Simulation summary

Within r2SCAN meta-GGA, Ge3 La4 Se3 Y2 (Cm) is found to have a volume of the unit cell (Z = 2) of 683.3 Å³. Hg1 S2 Zn1 (P6$_3$mc) was studied in Stillinger-Weber (force field), where its volume of the unit cell equals 178.5 Å³, its number of atoms in the cell equals 8 and its volume per atom equals 22.32 Å³.